First-principles data

## Ca₅VO₆ (C2/m, #12), -2% [010] uniaxial strain
hybrid DFT (HSE06) results
remark: not the ground state
V/N: 12.9 Å3/atom

## Sc3AlO6 (R-3)
r2SCAN+rVV10 results
G-modulus: 95 GPa
tensile modulus: 247 GPa

## monoclinic germanium phosphide
r2SCAN+rVV10 results
formation energy from the elements: -0.02 eV per atom
lab value: formation enthalpy = -21 kJ/mol (298.15 K)

## C15 ScIr₂ (111) (Fd3̄m, #227), a half-occupied layer of Sc termination above Ir and, on the other side, a half-occupied layer of Sc termination above 3 Ir
DFT (r2SCAN) results
averaged surface energy E_surf: 2.27 J m⁻²
mean surface stress (fxx + fyy)/2 (tension positive): 2.1 N/m